MoSi2-type FeAl2 (I4/mmm), double counting: fixed, bands: pbesol, kelvin: 600 by PBEsol+DMFT at 600 K with a fixed double counting, paramagnetic -> PM-state E_gap (DMFT) 0.0 eV, long-lived local magnetic moment (DMFT) 0.11 μ_B, maximum DMFT instantaneous local moment √⟨m_z²⟩ 1.61 μ_B
Ca2N2Se (P-1) by r2SCAN -> bulk modulus B_0 59 GPa
Cu15Au4Ge (P4/mmm) by r2SCAN -> absorption cross section per unit volume of a small sphere in water from 400 to 700 nm 25 μm²/μm³, absorption cross section per unit volume of a small sphere in water from 700 to 1350 nm 2.1 μm²/μm³
K2UCl8 (C2/m) by r2SCAN+rVV10 -> b-axis hole mass m_h,b 16 m₀, m_h at 13° to [100] 21 m₀, hole effective mass at 13° from the c* axis 26 m₀
MgPd5Au2 (I4/mmm) by r2SCAN -> interband ε_2 at 3 eV 11, interband ε_2 at 5 eV 5.0
Zr2NiAu (P4mm) by PBEsol -> softest optical mode frequency at q = 0 (negative if unstable) 103.8 cm⁻¹, phonon contribution to the basal-plane electrical resistivity at 300 K 18.69 μΩ-cm, ρ_c (phonon-limited, 300 K) 18.73 μΩ-cm, electron-phonon coupling constant λ 0.287, 300 K electron mean free path 7.520 nm
Ba(BF4)3 (P63/m) by r2SCAN -> orbital-resolved DOS at E_F for Ba 5d (eV⁻¹ per Ba atom) 0.009, orbital-resolved DOS at E_F for B 2p (eV⁻¹ per B atom) 0.003, orbital-resolved DOS at E_F for F 2p (eV⁻¹ per F atom) 0.97
(110) cobalt phosphosulfide surface (P21/c), 11.3-Å-thick slab by HSE06 -> surface ionisation energy 5.13 eV
Li4DyEr3S8 (R-3m) by r2SCAN shifted to the HSE06 gap (remark: 4f levels left out) -> photon energy at which the direct absorption coefficient reaches 1 μm⁻¹ 3.92 eV, theoretical energy difference ΔE (absorption onset minus band gap) 1.03 eV, photon energy at which the direct absorption coefficient reaches 10 μm⁻¹ 3.98 eV, direct absorption coefficient at 589 nm 0.00 per μm, theoretical maximum power conversion efficiency of a 0.5 μm thick solar cell from direct absorption 0.1 %
NbCr (Pm-3m) by r2SCAN -> intraband plasma frequency 7.02 eV, v_F,rms 5.44 ×10⁵ m/s, figure of merit ρ_0λ 5.94 ×10⁻¹⁶ Ω m², charge-current spin polarization P_j -38 %
AuIn5Se8 (C2) by r2SCAN+rVV10 -> effective mass of electrons 0.11 m₀
Ni2GaAl (Fm-3m) by r2SCAN -> unscreened Drude ħω_p 7.34 eV, lowest plasmon energy 18.23 eV, α_s (opaque sample) 38 %, luminous transmittance of a 10 nm thick film 46 %, mean ε2 over 800–2500 nm (interband only, no Drude term) 2.3
Cu3ZnCr4O12 (Im-3) by r2SCAN+U -> per-atom electron population of the occupied O(2p) states 5.0, mean energy of the filled oxygen 2p states measured from the Fermi level -3.79 eV
Ba6Bi3IBr2 (C2/m) by AM05 -> theoretical bandgap 0.91 eV
MoTeSe (P63mc) by rev-vdW-DF2 -> theoretical bandgap 0.65 eV
Cd2Ge2AsP3 (C2), temperature: 300 K by r2SCAN -> 50% quantile of the κ_L-weighted phonon frequency distribution for a 100 nm grain size 53 cm⁻¹, 90% quantile of the κ_L-weighted phonon frequency distribution for a 100 nm grain size 134 cm⁻¹